monoclinic MoTe$_{2}$(001) deposited on orthorhombic K$_{2}$Se$_{3}$(100) by r2SCAN+rVV10 -> shortest distance across 2.92 Å, interface dipole -0.07 eV
cubic CdF$_{2}$(111) deposited on cubic Si(111), fit 3 by r2SCAN+rVV10 -> shortest distance across 1.68 Å
cubic Mo(100) deposited on cubic PbS(100) by r2SCAN+rVV10 -> shortest distance across 2.41 Å, interface dipole -0.199 eV
cubic Ni$_{3}$Si(100) deposited on tetragonal Cu$_{2}$WS$_{4}$(001) by r2SCAN+rVV10 -> shortest distance across 2.09 Å, interface dipole 0.12 eV